Calculated properties

Formula & Symmetry & Method & Remark & Result \\
\hline
CoCrH6 & R-3 & DFT-r2SCAN & - & unit cell volume (hexagonal axes, Z = 3) 153.5 Å³ \\
CaIr2Pb7 & I4/mmm & DFT-PBEsol & - & unit cell volume 512.1 Å³; number of atoms in the cell 20 \\
CoPtGa3 & P3m1 & DFT-r2SCAN & - & unit cell volume 74.05 Å³; number of formula units Z 1; volume per atom 14.81 Å³ \\
CuMnCr2O6 & P1 & DFT-r2SCAN & - & unit cell volume 96.00 Å³; number of atoms in the cell 10; volume per atom 9.600 Å³ \\
YAsO2F2 & P-4m2 & DFT-r2SCAN & - & unit cell volume (Z = 1) 76.14 Å³ \\
Ca6Co2Sn7 & C2/m & DFT-r2SCAN & - & unit cell volume 798.6 Å³; number of formula units Z 2 \\
InSbS3Se & P1 & DFT-PBEsol & - & unit cell volume (Z = 1) 165.7 Å³; volume per atom 27.62 Å³ \\
L12 Fe3Ga & - & DFT-PBEsol & - & unit cell volume (Z = 1) 46.63 Å³; volume per atom 11.66 Å³ \\
ZnSnAs2 (zinc tin arsenide) & Cm & DFT-PBEsol & doubtful: it relaxed to a cell whose proportions differ from the given one's by over 8% & unit cell volume 200.1 Å³; number of atoms in the cell 8 \\
La3CoSn & Pm-3m & DFT (LDA) & - & unit cell volume (5 atoms) 140.4 Å³ \\
LiAg2Br3 & Cmmm & DFT-PBEsol & - & unit cell volume (Z = 4) 537.0 Å³; volume per atom 22.37 Å³ \\
Pb4SnSe5 & R-3m & r2SCAN+rVV10 & - & unit cell volume (hexagonal axes) 855.6 Å³; number of formula units Z 3 \\
In6P3AsSb2 & P3m1 & DFT-PBEsol & - & unit cell volume 345.8 Å³; number of atoms in the cell 12; volume per atom 28.82 Å³ \\
MgZnIn & C2/m & PET-OMAD-S (machine-learned potential) & - & unit cell volume 244.6 Å³; number of formula units Z 4 \\
Sc2InGaSe6 & R3 & DFT-PBEsol & - & unit cell volume (hexagonal axes) 707.7 Å³; number of atoms in the cell 30 \\
Bi2IrSe5 & P-1 & r2SCAN+rVV10 & - & unit cell volume 1748 Å³; number of formula units Z 8 \\
YCo4Sn6 & I-42m & DFT-PBEsol & - & unit cell volume (22 atoms) 405.4 Å³; volume per atom 18.43 Å³ \\
Ti4PtS5Se5 & P3m1 & r2SCAN+rVV10 & - & unit cell volume (15 atoms) 311.2 Å³ \\
Hf31RuO64 & P-42m & DFT-r2SCAN & - & unit cell volume (96 atoms) 1059 Å³ \\
Ca4PdGa & C2/c & DFT-r2SCAN & - & unit cell volume 718.6 Å³; number of atoms in the cell 24 \\
Mg4S3Te & R3m & DFT-r2SCAN & - & unit cell volume (hexagonal axes) 603.8 Å³; number of formula units Z 3 \\
ZnHgSe2 & P-4m2 & DFT-PBE & - & unit cell volume 107.6 Å³; number of formula units Z 1 \\
TaWCrP3 & P3m1 & MACE-MPA-0 (machine-learned potential) & - & unit cell volume 84.18 Å³; number of formula units Z 1 \\
ZrTa2C2 & Immm & DFT-r2SCAN & - & unit cell volume 139.5 Å³; number of atoms in the cell 10 \\